Pb4SnS5 in C2/m / r²SCAN / cell volume V (20 atoms) 525.0 Å³
Bi2BrCl5 in C2, monoclinic / r2SCAN+rVV10 / unit cell volume 471.4 Å³ / number of formula units Z 2
PdPt6 in R-3m / PET-OMat-S (machine-learned potential) / unit cell volume (hexagonal axes, 21 atoms) 329.9 Å³
AsHf16Li32N31 in P3m1, trigonal / r²SCAN / unit cell volume (80 atoms) 812.0 Å³
BaFeLaMg2 in P4/mmm, tetragonal / PBEsol / cell volume V (Z = 1) 136.5 Å³ / volume per atom 27.31 Å³
Al3PtTiW in Amm2, orthorhombic / r2SCAN+SOC / unit cell volume 180.2 Å³ / number of atoms in the cell 12
CaIn6Sc in P4/mmm, tetragonal / r²SCAN / unit cell volume (8 atoms) 193.0 Å³
As2CaCs2Mg in P-4m2, tetragonal / HSE06 / volume of the unit cell 205.1 Å³ / number of atoms in the cell 6 / volume per atom 34.19 Å³
La5RuTe4 in I4/m, tetragonal / r²SCAN / unit cell volume 671.2 Å³ / number of atoms in the cell 20 / volume per atom 33.56 Å³
Al4GaN2P4Sb in Cm, monoclinic / PBEsol / cell volume 426.4 Å³ / number of formula units Z 2 / volume per atom 17.77 Å³
Ni3Bi4 in C2/m / PBE / unit cell volume (14 atoms) 301.2 Å³
SrCuP in P4/nmm / r²SCAN / unit cell volume (Z = 2) 121.7 Å³
As2V in C2/m, monoclinic / r²SCAN / unit cell volume 192.1 Å³ / number of atoms in the cell 12
ordered MgS0.25Te0.75 in R3m, rhombohedral / MACE-MPA-0 (machine-learned potential) / unit cell volume (hexagonal axes, 24 atoms) 754.6 Å³
HfSe10Zr in Amm2, orthorhombic / vdW-DF3-opt1 / volume of the conventional unit cell 617.0 Å³ / number of formula units Z 2 / volume per atom 25.71 Å³
natisite-type Li2O5SiTi / MACE-MPA-0 (machine-learned potential) / cell volume (18 atoms) 188.9 Å³